DFT results

r²SCAN predicts that LaAgGa3 (I4mm) has an electron occupation of the 5d subshell per lanthanum atom of 2.1, a centroid of the occupied La 5d PDOS (E_F = 0) of -2.33 eV, an electron occupation of the 4f subshell per lanthanum atom of 0.2, a centroid of the occupied La 4f PDOS (E_F = 0) of -1.58 eV, an electron occupation of the 4d subshell per silver atom of 9.6 and a centroid of the occupied Ag 4d PDOS (E_F = 0) of -5.66 eV.
r²SCAN predicts that orthorhombic Gd₂TiO₅ has an electron occupation of the 2p subshell per oxygen atom of 4.9 and an occupied O 2p band centre relative to the VBM of -1.97 eV.
r²SCAN+rVV10 predicts that triclinic C₁₂H₂₂B₁₂Cl₁₂N₄ (P-1) has an electron occupation of the 2p subshell per carbon atom of 2.9, an occupied C 2p band centre relative to the VBM of -4.85 eV, an electron occupation of the 1s subshell per hydrogen atom of 0.7, an occupied H 1s band centre relative to the VBM of -5.35 eV, an electron occupation of the 2p subshell per boron atom of 2.0 and an occupied B 2p band centre relative to the VBM of -4.42 eV.
r²SCAN gives Sc4ZrIn (Pmmm) an electron occupation of the 3d subshell per scandium atom of 1.8, a centroid of the occupied Sc 3d PDOS (E_F = 0) of -1.00 eV, an electron occupation of the 4d subshell per zirconium atom of 3.3, a centroid of the occupied Zr 4d PDOS (E_F = 0) of -1.03 eV, an electron occupation of the 5s subshell per indium atom of 1.2 and a centroid of the occupied In 5s PDOS (E_F = 0) of -5.71 eV.
r²SCAN gives hexagonal UPtIn (P-62m) an electron occupation of the 6d subshell per uranium atom of 2.6, a centroid of the occupied U 6d PDOS (E_F = 0) of -2.89 eV, an electron occupation of the 5f subshell per uranium atom of 3.0, a centroid of the occupied U 5f PDOS (E_F = 0) of -0.58 eV, an electron occupation of the 5d subshell per platinum atom of 8.8 and a centroid of the occupied Pt 5d PDOS (E_F = 0) of -3.80 eV.
r²SCAN gives tetragonal YIrAs (I4₁md) an electron occupation of the 4d subshell per yttrium atom of 2.0, a centroid of the occupied Y 4d PDOS (E_F = 0) of -2.88 eV, an electron occupation of the 5d subshell per iridium atom of 8.1, a centroid of the occupied Ir 5d PDOS (E_F = 0) of -2.72 eV, an electron occupation of the 4s subshell per arsenic atom of 1.5 and a centroid of the occupied As 4s PDOS (E_F = 0) of -12.10 eV.
r²SCAN gives orthorhombic Ag₂BeSiO₄ (Pca2₁) an electron occupation of the 4d subshell per silver atom of 9.9, an occupied Ag 4d band centre relative to the VBM of -2.04 eV, an electron occupation of the 3p subshell per silicon atom of 1.0, an occupied Si 3p band centre relative to the VBM of -5.35 eV, an electron occupation of the 2p subshell per oxygen atom of 5.1 and an occupied O 2p band centre relative to the VBM of -3.71 eV.
r²SCAN predicts that tetragonal YRhGaAl₄ (P4/mmm) has an electron occupation of the 4p subshell per gallium atom of 2.2, a centroid of the occupied Ga 4p PDOS (E_F = 0) of -3.07 eV, an electron occupation of the 3p subshell per aluminum atom of 2.0 and a centroid of the occupied Al 3p PDOS (E_F = 0) of -3.66 eV.